Calculated properties

compound; space group; theory; volume of the conventional unit cell (12 atoms) [Å³]
CoMn4Ni3Te4; P-43m; DFT-PBE; 213.5